Calculated properties

At the r2SCAN meta-GGA level, V6CoGe [Pm-3] shows a largest atomic moment of 1.02 μB, a magnetisation of 0.00 T, a size of the spin polarisation at Fermi level of 0.00 % and a lead of parallel spins over the best other order of -18 meV per magnetic atom.
According to DD-RSH-CAM, Cs₂ScAlTe₄ [C2] has a computed band gap of 3.62 eV.
According to SevenNet-l3i5 (machine-learned potential), Ta₄Mo₃ [P6/mmm] (on the lattice of Ta4Cr3) has a lowest optical phonon at the zone centre (negative if imaginary) of 107.1 cm⁻¹.
According to DFT-LDA, CaNiCuSi₂ [I-4m2] has a formation energy of -0.59 eV/atom.
At the r2SCAN+rVV10 level, non-crystalline Si₀.₆₈Ca₀.₂₆B₀.₀₆OxNy (N/(N+O) = 0.45) (remark: a learned potential made the glass) shows a harmonic heat capacity (500 K) of 0.932 J/(g K) and a harmonic heat capacity (600 K) of 0.990 J/(g K).
At the GGA-PBEsol level, Sr₄AsI₅ [C2/m] (remark: without LO-TO splitting) shows a highest zone-center phonon frequency of 157 cm-1.
According to HSE06 hybrid DFT, Nb₄PbC₂ [R-3m] has a computed band gap of 0.00 eV.
At the r2SCAN meta-GGA level, Li₂PtIn [F-43m] shows an elastic constant (C11) of 92.1 GPa, an elastic constant (C12) of 74.9 GPa and an elastic constant (C44) of 46.9 GPa.
According to GGA-PBEsol, Cs₂PbBrI₃ [Immm] (+1.6% biaxial strain in the (001) plane) has a mean electronic relative permittivity of 4.167 and a long-wavelength refractive index (mean over directions) of 2.041.
According to GFN1-xTB (tight binding), V_{Ge}× (site 2 of 11) in SnGe₁₁ [Pm] (24-atom cell) (remark: doubtful: a label or description may not fit the structure that was computed) has a density of states within about 0.4 eV of the Fermi level of 0.311 states/eV per atom.
According to r2SCAN meta-GGA, Ba₂CuO₄ [I4/mmm] has a states at the Fermi level of 0.34 per eV per atom.
At the r2SCAN+rVV10 level, KOsONCl₅ [P2₁/m] shows a largest spin moment within a sphere of 0.38 μB.
According to r2SCAN meta-GGA, the (100) surface of Tl4Sr3O5 [C2/m] has a surface energy of 0.08 J/m2.
At the r2SCAN+rVV10 with HSE06 band edges level, WTeS on SnSe2 shows an electron barrier from the lower sheet into the upper of 0.641 eV.
At the SCAN+rVV10 level, Mn₄Al₃Si [P4/mmm] shows a computed band gap of 0.00 eV.
According to r2SCAN+rVV10 with HSE06 band edges, V_{N} in ThNBr [P4/nmm] (in the growth that favours it most) (remark: further charges may be stable) has a formation energy with Fermi level in mid gap of -1.28 eV.
According to HSE06 hybrid DFT, Y₃CuSnS₇ [P6₃] has a computed band gap of 2.55 eV.
At the r2SCAN meta-GGA level, K₂Ag(CO₃)₂ [C2/m] shows a bulk over shear modulus of 2.30, a longitudinal sound speed of 3.95 km/s, a transverse sound speed of 2.07 km/s, a mean sound speed of 2.32 km/s, a Debye temperature of 284 K and a minimum lattice thermal conductivity of 0.76 W/(m K).
At the r2SCAN+rVV10 level, Pmmn Cu3Sn(001) on I4/mcm CoSn2(110) shows a work of separation of 2.09 J/m², a shortest distance across of 2.66 Å and a contact potential of 0.128 eV.
At the HSE06 hybrid DFT level, NaAlSe₂S [Cm] (on the lattice of NaTlSe2S) shows a computed smallest direct gap of 1.790 eV.
According to r2SCAN meta-GGA, LaBTeO₅ [Pbca] has a distance to the next valence band of 0.00 eV.
At the MACE-MPA-0 (machine-learned potential) level, MgPb₃Se₃Te [R3m] (on the lattice of CdPb3Se3Te) shows a lowest optical phonon at the zone centre (negative if imaginary) of 30.76 cm⁻¹.
At the r2SCAN meta-GGA level, MgHf2Pt9 [P4/mmm] shows an absorption of a small sphere in water (400 to 700 nm) of 7.7 μm²/μm³ and an absorption of a small sphere in water (700 to 1350 nm) of 3.3 μm²/μm³.
At the r2SCAN+rVV10 level, Ba₈AgBi₅ [I-4] shows an energy above hull of 1 meV/atom, a cohesive energy of 3.49 eV/atom, a density of 6.32 g/cm³ and a formation energy with spin-orbit coupling of -1.068 eV/atom.